Within r2SCAN, intermetallic Y2IrPtAl4 (Amm2, #38) is found to have a unit-cell volume of 305.3 Å³ and a number of atoms in the cell of 16.
Within HSE06, Ba2HgTe2F2 (P-4m2, #115) is found to have a unit-cell volume (Z = 1) of 199.7 Å³.
Within MACE-MPA-0 (machine-learned potential), PbSnNb2O6 (lead tin niobium oxide) (P4/mmm, #123) is found to have a unit-cell volume (10 atoms) of 139.4 Å³.
Within r2SCAN, Na3As-type Na3Sb is found to have a unit-cell volume (8 atoms) of 233.1 Å³ and a volume per atom of 29.13 Å³.
HfTa2C3 (I4/mmm) was studied in r²SCAN+SOC, where its unit-cell volume equals 137.8 Å³ and its number of formula units Z equals 2.
Within r2SCAN, AuTi4S8 (gold titanium sulfide) (F-43m, #216) is found to have a unit-cell volume (Z = 4) of 1032 Å³.
Within PBE, forsterite (Mg2SiO4) (Pnma, #62) is found to have a unit-cell volume of 299.9 Å³ and a number of formula units Z of 4.
SrRh2B2 (strontium rhodium boride) (Fddd, #70) was studied in PBEsol, where its unit-cell volume equals 595.3 Å³ and its number of atoms in the cell equals 40.
Within PBE, GdNbO4 (gadolinium niobium oxide) (Cmmm, #65) is found to have a unit-cell volume (12 atoms) of 166.5 Å³.
CsAuO (cesium gold oxide) (Cmcm, #63) was studied in r²SCAN+rVV10, where its unit-cell volume (12 atoms) equals 303.7 Å³.
Within PET-MAD-S 1.6 (machine-learned potential), Sc3AuZn3Si2 (scandium gold zinc silicide) (P-62m, #189) is found to have a unit-cell volume of 152.2 Å³ and a number of formula units Z of 1.
Within r²SCAN+SOC, Zr4CN3 (Pmmm, #47) is found to have a unit-cell volume of 98.50 Å³ and a number of atoms in the cell of 8.
Li9Pd2O4F5 (Immm) was studied in r²SCAN+rVV10, where its unit-cell volume (40 atoms) equals 363.6 Å³ and its volume per atom equals 9.090 Å³.
Within r2SCAN, SrZnGe (strontium zinc germanide) (P6_3/mmc, #194) is found to have a unit-cell volume of 146.6 Å³ and a number of formula units Z of 2.
intermetallic Ti2Al3 (Fdd2, #43) was studied in r2SCAN, where its unit-cell volume (Z = 8) equals 640.0 Å³.
Within PET-MAD-S 1.6 (machine-learned potential), Sn2GeSiAs4 (I-42m, #121) is found to have a unit-cell volume of 417.8 Å³, a number of atoms in the cell of 16 and a volume per atom of 26.11 Å³.
Within MS2, Li3As (P63/mmc) is found to have a unit-cell volume (Z = 2) of 125.1 Å³.
ordered GaTe0.5Se0.5 (R3m, #160) was studied in LDA, where its unit-cell volume (hexagonal axes) equals 313.9 Å³ and its number of atoms in the cell equals 12.
Within MACE-MPA-0 (machine-learned potential), Zn2Cd3S3Se2 (R3m) is found to have a unit-cell volume (hexagonal axes) of 756.5 Å³ and a number of formula units Z of 3.
Within HSE06+D3, ZrCl3 (zirconium chloride) (C2/m, #12) is found to have a unit-cell volume of 396.0 Å³ and a number of atoms in the cell of 16.
CuSbSn (F-43m) was studied in r²SCAN-L, where its unit-cell volume equals 281.2 Å³ and its number of atoms in the cell equals 12.
La2MgMnO6 (lanthanum magnesium manganese oxide) (I4/m, #87) was studied in PBE, where its unit-cell volume equals 237.0 Å³ and its number of atoms in the cell equals 20.
Within PBEsol, Ag3Br2I (I4/mmm, #139) is found to have a unit-cell volume of 290.8 Å³ and a number of formula units Z of 2.
Within HSE06, Sr2Se3 (strontium selenide) (I4_1md, #109) is found to have a unit-cell volume (20 atoms) of 568.9 Å³.
Within SevenNet-l3i5 (machine-learned potential), TiAl (P-6m2) is found to have a unit-cell volume of 33.26 Å³, a number of formula units Z of 1 and a volume per atom of 16.63 Å³.
Within r2SCAN, La6Te3SeS2 (C2/m) is found to have a unit-cell volume of 724.4 Å³ and a number of atoms in the cell of 24.
Within PET-MAD-S 1.6 (machine-learned potential), GaAlAs2 (P3m1) is found to have a unit-cell volume of 183.1 Å³ and a number of formula units Z of 2.
Within r2SCAN, NaMnW2O8 (sodium manganese tungsten oxide) (P-1, #2) is found to have a unit-cell volume (24 atoms) of 336.5 Å³.
MgCd3Hg2Se2Te4 (P1, #1) was studied in r2SCAN, where its unit-cell volume equals 392.9 Å³, its number of atoms in the cell equals 12 and its volume per atom equals 32.74 Å³.
Within PBEsol, intermetallic ScAg (P4/nmm, #129) is found to have a unit-cell volume (Z = 2) of 78.48 Å³.
intermetallic Pd8AuSn2 (C2/m, #12) was studied in r2SCAN, where its unit-cell volume (Z = 2) equals 354.6 Å³ and its volume per atom equals 16.12 Å³.
Within r2SCAN, Cd2SnSiN4 (Pmn21) is found to have a unit-cell volume of 217.4 Å³, a number of formula units Z of 2 and a volume per atom of 13.59 Å³.